DFT results

| Crystal | Symmetry | Method | Result |
|---|---|---|---|
| SrMgAmRuO$_6$ | No. 7 | r2SCAN shifted to the HSE06 gap | refractive index in the long-wavelength limit 2.57; high-frequency dielectric constant ε$_∞$ 6.58; index of refraction at 589 nm 3.06; Δn (long-wavelength limit) 0.046; birefringence value (Δn) at λ = 589 nm 0.442; direct absorption edge (α = 1 μm⁻¹) 1.58 eV |
| magnesium thioindate (MgIn$_2$S$_4$) | No. 2 | r2SCAN+rVV10 shifted to the HSE06 gap | refractive index in the long-wavelength limit 2.31; high-frequency dielectric constant ε$_∞$ 5.34; index of refraction at 589 nm 2.44; Δn (long-wavelength limit) 0.053; birefringence value (Δn) at λ = 589 nm 0.074; reciprocal dispersive power 13 |
| V4O5F7 | P1 | r2SCAN+U shifted to the HSE06 gap | refractive index in the long-wavelength limit 1.99; high-frequency dielectric constant ε$_∞$ 3.94; index of refraction at 589 nm 2.09; Δn (long-wavelength limit) 0.280; birefringence value (Δn) at λ = 589 nm 0.316; direct absorption edge (α = 1 μm⁻¹) 2.82 eV |
| KCa7Si3O12F3 | P31c | r2SCAN shifted to the HSE06 gap | refractive index in the long-wavelength limit 1.67; high-frequency dielectric constant ε$_∞$ 2.77; index of refraction at 589 nm 1.68; Δn (long-wavelength limit) 0.004; birefringence value (Δn) at λ = 589 nm 0.005; reciprocal dispersive power 64 |
| NaAuC$_2$ | No. 123 | r2SCAN shifted to the HSE06 gap | refractive index in the long-wavelength limit 2.20; high-frequency dielectric constant ε$_∞$ 4.82; index of refraction at 589 nm 2.37; Δn (long-wavelength limit) 0.685; birefringence value (Δn) at λ = 589 nm 0.842; direct absorption edge (α = 1 μm⁻¹) 2.88 eV |
| CsKMnBr4 | P21/m | r2SCAN+U+rVV10 shifted to the HSE06 gap | refractive index in the long-wavelength limit 1.72; high-frequency dielectric constant ε$_∞$ 2.95; index of refraction at 589 nm 1.75; Δn (long-wavelength limit) 0.018; birefringence value (Δn) at λ = 589 nm 0.018; reciprocal dispersive power 33 |
| AgZnF$_6$ | No. 148 | r2SCAN shifted to the HSE06 gap | refractive index in the long-wavelength limit 2.45; high-frequency dielectric constant ε$_∞$ 5.99; index of refraction at 589 nm 2.48; Δn (long-wavelength limit) 0.231; birefringence value (Δn) at λ = 589 nm 1.100; direct absorption edge (α = 1 μm⁻¹) 1.67 eV |
| Rb$_2$MgBe$_2$Se$_4$ | No. 12 | r2SCAN shifted to the HSE06 gap | refractive index in the long-wavelength limit 2.15; high-frequency dielectric constant ε$_∞$ 4.64; index of refraction at 589 nm 2.24; Δn (long-wavelength limit) 0.049; birefringence value (Δn) at λ = 589 nm 0.056; reciprocal dispersive power 19 |
| titanium disulfate (Ti(SO$_4$)$_2$) | No. 146 | r2SCAN shifted to the HSE06 gap | refractive index in the long-wavelength limit 1.83; high-frequency dielectric constant ε$_∞$ 3.34; index of refraction at 589 nm 1.89; Δn (long-wavelength limit) 0.001; birefringence value (Δn) at λ = 589 nm 0.001; reciprocal dispersive power 16 |
| Cd$_2$P$_3$Cl | No. 15 | r2SCAN shifted to the HSE06 gap | refractive index in the long-wavelength limit 2.73; high-frequency dielectric constant ε$_∞$ 7.44; index of refraction at 589 nm 3.02; Δn (long-wavelength limit) 0.167; birefringence value (Δn) at λ = 589 nm 0.266; direct absorption edge (α = 1 μm⁻¹) 2.53 eV |
| C22H20CdN6O10 | P-1 | r2SCAN+rVV10 shifted to the HSE06 gap | refractive index in the long-wavelength limit 1.83; high-frequency dielectric constant ε$_∞$ 3.34; index of refraction at 589 nm 1.91; Δn (long-wavelength limit) 0.563; birefringence value (Δn) at λ = 589 nm 0.695; reciprocal dispersive power 11 |
| Cs$_2$HgPdCl$_6$ | No. 139 | r2SCAN+rVV10 shifted to the HSE06 gap | refractive index in the long-wavelength limit 2.09; high-frequency dielectric constant ε$_∞$ 4.37; index of refraction at 589 nm 2.40; Δn (long-wavelength limit) 0.171; birefringence value (Δn) at λ = 589 nm 0.473; direct absorption edge (α = 1 μm⁻¹) 2.41 eV |
| RaPt$_2$S$_4$ | No. 11 | r2SCAN shifted to the HSE06 gap | refractive index in the long-wavelength limit 2.79; high-frequency dielectric constant ε$_∞$ 7.81; index of refraction at 589 nm 3.16; Δn (long-wavelength limit) 0.247; birefringence value (Δn) at λ = 589 nm 0.498; direct absorption edge (α = 1 μm⁻¹) 2.31 eV |
| ordered K$_{0.25}$Na$_{0.75}$CdF$_3$ | No. 204 | r2SCAN shifted to the HSE06 gap | refractive index in the long-wavelength limit 1.46; high-frequency dielectric constant ε$_∞$ 2.15; index of refraction at 589 nm 1.47; reciprocal dispersive power 68; direct absorption edge (α = 1 μm⁻¹) 6.74 eV; calculated absorption onset relative to the band gap 1.38 eV |
| K2Li2ZrSe4 | C2/m | r2SCAN shifted to the HSE06 gap | refractive index in the long-wavelength limit 2.41; high-frequency dielectric constant ε$_∞$ 5.80; index of refraction at 589 nm 2.68; Δn (long-wavelength limit) 0.202; birefringence value (Δn) at λ = 589 nm 0.090; direct absorption edge (α = 1 μm⁻¹) 1.76 eV |
| Ba$_2$CeTiO$_6$ | No. 12 | r2SCAN shifted to the HSE06 gap | refractive index in the long-wavelength limit 2.13; high-frequency dielectric constant ε$_∞$ 4.56; index of refraction at 589 nm 2.20; Δn (long-wavelength limit) 0.003; birefringence value (Δn) at λ = 589 nm 0.004; reciprocal dispersive power 24 |